| Formula | Space group | Case | Functional | Remark | Result |
|---|---|---|---|---|---|
| Ga2CS | I-42d, No. 122 | -3.6% biaxial strain in the (100) plane, other dimensions held | GGA-PBEsol | - | average in-plane stress (tensile positive) -10.88 GPa |
| AgZn3InS5 | P1, No. 1 | Zn_In defect, site 1a at 0.5 0.74 0.2 | DD-RSH-CAM | further charges may be stable | (−/+) CTL above the VBM 0.64 eV; (−/+) CTL below the CBM 2.39 eV |
| ZrGa2 on InGaAs2(001) | - | - | r²SCAN | - | interface energy per unit area 0.60 J/m^2 |
| (001)-oriented Hf2CoAu surface | P2_1/m, No. 11 | 12.2 Å film | DFT-LDA | - | vacuum work function 3.08 eV |
| RuRhZnGe | F-43m, No. 216 | - | r²SCAN | - | minimum rhodium–zinc bond distance d_min 2.59 Å; minimum ruthenium–germanium bond distance d_min 2.59 Å; minimum ruthenium–zinc bond distance d_min 2.59 Å |
| Mg2Ru2In | Cmmm, No. 65 | - | r²SCAN | - | Fermi-level DOS projected onto Ru 4d orbitals (per eV per Ru atom) 0.63; Fermi-level DOS projected onto In 5s orbitals (per eV per In atom) 0.008; Fermi-level DOS projected onto In 5p orbitals (per eV per In atom) 0.15 |
| Nb5Rh | Cmmm, No. 65 | - | r²SCAN | - | elastic modulus c44 54.2 GPa; elastic modulus c55 42.7 GPa; elastic modulus c66 97.6 GPa |
| wurtzite gallium mononitride | P6_3mc, No. 186 | interstitial phosphorus (P_i) diffusion, charge state +3 | r²SCAN | - | energy barrier for migration within the (0 0 1) plane 0.99 eV; three-dimensional diffusion barrier (upper limit) 1.51 eV |